{"compound": "CoSn2O5", "space_group": "Cmcm", "method": "r2SCAN+U", "rms atomic displacement of cobalt per Cartesian direction at 0 K [Å]": 0.041, "rms atomic displacement of tin per Cartesian direction at 0 K [Å]": 0.030, "rms atomic displacement of oxygen per Cartesian direction at 0 K [Å]": 0.057}
{"compound": "CsNiBr3", "space_group": "P63/mmc", "method": "r2SCAN+U+rVV10", "G [GPa]": 10.5, "modulus of elasticity [GPa]": 26.7, "Poisson ratio": 0.28, "volumetric mass density [g/cm3]": 4.78, "bulk modulus [GPa]": 19.8, "A_U": 1.3}
{"compound": "MnFe", "space_group": "P4/mmm", "method": "DFT-r2SCAN", "interband ε_2 at 0.5 eV": 23, "interband ε_2 at 0.75 eV": 30, "interband ε_2 at 1 eV": 30, "interband ε_2 at 1.25 eV": 28, "interband ε_2 at 1.5 eV": 28, "interband ε_2 at 2 eV": 29}
{"compound": "tetragonal La2MgRuC", "space_group": "P4/mmm, #123", "method": "DFT-r2SCAN", "absorption cross section per unit volume of a small sphere in water from 400 to 700 nm [μm²/μm³]": 21, "absorption cross section per unit volume of a small sphere in water from 700 to 1350 nm [μm²/μm³]": 5.5}
{"compound": "triclinic C12H8CdN2O3S2", "space_group": "P-1, #2", "method": "r2SCAN+rVV10", "CBM effective mass [m0]": 3.10}
{"compound": "cubic double perovskite Sr2CrSbO6", "method": "r2SCAN+U", "O 2p electron count per atom (filled states)": 5.2, "band center ε_2p − E_VBM of occupied O states [eV]": -3.05}
{"compound": "rhombohedral MnAl2TiO6", "space_group": "R3, #146", "method": "DFT-PBEsol", "remark": "not the ground state", "magnetization M [μB/atom]": 0.50}
{"compound": "tetragonal Sr2Pt3InAl4", "space_group": "P-4m2, #115", "method": "DFT-r2SCAN", "absorption cross section per unit volume of a small sphere in water from 400 to 700 nm [μm²/μm³]": 28, "absorption cross section per unit volume of a small sphere in water from 700 to 1350 nm [μm²/μm³]": 5.1}
{"compound": "rhombohedral BiAsSe3", "space_group": "R3m, #160", "method": "r2SCAN+rVV10 and r2SCAN", "average high-frequency dielectric constant ε_∞": 21.10}
{"compound": "tetragonal LaPdCuGa2", "space_group": "P4/nmm, #129", "method": "DFT-r2SCAN", "lanthanum electric field gradient (V_zz) [×10²¹ V/m²]": 6.97, "electric field gradient asymmetry η at the lanthanum nucleus": 0.00, "magnitude of e²qQ/h at the La site [MHz]": 34.7, "highest-frequency La NQR line [MHz]": 7.44, "palladium electric field gradient (V_zz) [×10²¹ V/m²]": -0.87, "electric field gradient asymmetry η at the palladium nucleus": 0.00}
{"compound": "BaYGa3O7", "space_group": "Cmm2", "method": "DFT-r2SCAN", "remark": "has imaginary modes", "most negative vibrational frequency of the lattice [1/cm]": -63, "max. phonon frequency [1/cm]": 828, "maximum longitudinal phonon frequency at the Gamma point [1/cm]": 828}
{"compound": "tetragonal K2HgGeSe4(100) surface", "space_group": "I-42m, #121", "system": "11.9 Å slab", "method": "HISS", "computed lowest direct bandgap [eV]": 3.001}